| Crystal | Symmetry | Method | Result |
|---|---|---|---|
| PbCO3 | P212121 | r2SCAN meta-GGA | volume of the unit cell 329.4 Å³; number of formula units Z 4 |
| HgTe | #216 | DFT (PBEsol) | volume of the unit cell (Z = 4) 276.8 Å³ |
| Be8HfSc3 | Fmmm | PBEsol+SOC | volume of the unit cell 638.0 Å³; number of formula units Z 4; volume per atom 13.29 Å³ |
| ScAuO2 | #194 | optB88-vdW | volume of the unit cell 112.1 Å³; number of formula units Z 2 |
| AgBiS2 | #166 | SevenNet-0 (machine-learned potential) | volume of the unit cell (hexagonal axes) 271.4 Å³; number of atoms in the cell 12 |
| CdInAlTe4 | #82 | r2SCAN+rVV10 | volume of the unit cell (Z = 2) 471.7 Å³ |
| WBO4 | #141 | DFT (PBEsol) | volume of the unit cell 210.7 Å³; number of atoms in the cell 24 |
| SnSi2Ge3 | #156 | DFT (PBE) | volume of the unit cell (12 atoms) 294.0 Å³ |
| NbMoO4 | #109 | r2SCAN+U | volume of the unit cell 288.5 Å³; number of atoms in the cell 24; volume per atom 12.02 Å³ |
| Y3AsS2 | #164 | r2SCAN meta-GGA | volume of the unit cell (6 atoms) 133.8 Å³ |
| CdAl | #166 | DFT (PBEsol) | volume of the unit cell (hexagonal axes, 6 atoms) 113.9 Å³ |
| NbO | #129 | OFR2 | volume of the unit cell (Z = 2) 45.79 Å³ |
| Ca2AgNi2V3O12 | I41/acd | r2SCAN+U | volume of the unit cell 1904 Å³; number of formula units Z 8 |
| Mn5Os | #1 | DFT (PBEsol) | volume of the unit cell (6 atoms) 66.09 Å³ |
| PtZnSi4N4 | #132 | r2SCAN meta-GGA | volume of the unit cell (Z = 2) 580.0 Å³ |
| CaUO4 | #166 | r2SCAN+rVV10 | volume of the unit cell (hexagonal axes, Z = 3) 226.6 Å³ |
| B2 ScCu | - | HSE06+D3 | volume of the unit cell 32.58 Å³; number of formula units Z 1 |
| Hf2TaRu | #123 | DFT (PBEsol) | volume of the unit cell 71.81 Å³; number of atoms in the cell 4; volume per atom 17.95 Å³ |
| ordered GeS0.5Se1.5 | #6 | r2SCAN+D3(BJ) | volume of the unit cell 132.8 Å³; number of atoms in the cell 6 |
| PtGeSTe | #160 | PET-OMat-S (machine-learned potential) | volume of the unit cell (hexagonal axes, 12 atoms) 247.9 Å³ |
| HfTa2N | #129 | DFT (PBEsol) | volume of the unit cell 118.6 Å³; number of atoms in the cell 8 |
| NbSeSBr2 | #8 | PET-OMAD-S+D3(BJ) (machine-learned potential) | volume of the unit cell (Z = 4) 449.6 Å³ |
| ZrN | P63/mmc | PET-MAD-S 1.6 (machine-learned potential) | volume of the unit cell (Z = 2) 50.27 Å³ |
| K2GeSe3 | #2 | r2SCAN+rVV10 | volume of the unit cell (12 atoms) 369.0 Å³; volume per atom 30.75 Å³ |